Simulation summary

crystal & space group & theory & result \\
\hline
Cu2MgGeSe2S2 & C2, no. 5 & DFT (r2SCAN) & volume of the conventional unit cell (16 atoms) 333.8 Å³ \\
rutile-type CaBr2 & P42/mnm & DFT-PBE & volume of the conventional unit cell 207.3 Å³; number of formula units Z 2; volume per atom 34.55 Å³ \\
intermetallic NbRu8 & I4/mmm, no. 139 & GFN1-xTB (tight binding) & volume of the conventional unit cell 257.7 Å³; number of atoms in the cell 18; volume per atom 14.32 Å³ \\
magnesium nickel germanide MgNi3Ge2 & P6mm, no. 183 & DFT (r2SCAN) & volume of the conventional unit cell (Z = 1) 84.78 Å³ \\
tantalum niobium sulfide TaNbS2 & P-31m, no. 162 & DFT (LDA) & volume of the conventional unit cell 176.6 Å³; number of formula units Z 3 \\
Ca2Bi2Te2S3 & P-3m1, no. 164 & r²SCAN+rVV10 & volume of the conventional unit cell (9 atoms) 252.0 Å³ \\
SiGe7 & P-43m, no. 215 & GFN1-xTB (tight binding) & volume of the conventional unit cell 192.1 Å³; number of formula units Z 1 \\
thallium gallium ditelluride & I4/mcm, no. 140 & DFT-PBE & volume of the conventional unit cell (Z = 4) 518.1 Å³ \\
SnSiO4 & C2221, no. 20 & MACE-MPA-0 (machine-learned potential) & volume of the conventional unit cell 430.3 Å³; number of formula units Z 4 \\
potassium ruthenium phosphide KRu2P2 & I4/mmm, no. 139 & r²SCAN+rVV10 & volume of the conventional unit cell (Z = 2) 196.8 Å³ \\
Sn2Si3Ge3 & Cm, no. 8 & GFN1-xTB (tight binding) & volume of the conventional unit cell (16 atoms) 401.6 Å³ \\
sodium ruthenium tantalum oxide Na2RuTaO6 & P21/m, no. 11 & DFT (r2SCAN) & volume of the conventional unit cell (Z = 2) 224.8 Å³ \\